Computed values

[r2SCAN] Ti-Nb-In compound Ti₅NbIn₂ (space group I4/mmm): energy above hull = 17 meV/atom, cohesive energy = 4.51 eV/atom, states at Fermi level = 0.72 per eV per atom, unenhanced Sommerfeld coefficient = 13.60 mJ/(mol K²), density = 6.36 g/cm³
[r2SCAN] Ti-Mn-Ga compound Ti₂MnGa (space group P4/mmm): cohesive energy = 4.20 eV/atom, states at Fermi level = 0.79 per eV per atom, unenhanced Sommerfeld coefficient = 7.40 mJ/(mol K²), density = 5.85 g/cm³